Formula  Symmetry  Method  Remark  Result
SrMn2Al9  P6/mmm  PET-OMat-S (machine-learned potential)  doubtful: it relaxed to a cell whose proportions differ from the given one's by over 8%  cell volume 216.3 Å³; number of atoms in the cell 12
AgAs4Ca2Cd3  P-6m2  r²SCAN  -  unit-cell volume (10 atoms) 246.7 Å³
As2Ca  Cmcm  GGA-PBEsol  -  unit cell volume 257.1 Å³; number of atoms in the cell 12
In2PAs  R3m  DFT-LDA  -  unit cell volume (hexagonal axes) 312.0 Å³; number of formula units Z 3; volume per atom 26.00 Å³